DFT results

niobium-tin(111) [Pm-3n] on a niobium-germanium(111) [Pm-3n] substrate, fit 2 by r2SCAN+rVV10 => interface separation energy 4.91 J m-2, shortest nearest-neighbour distance across the interface 2.60 angstrom, contact potential -0.258 eV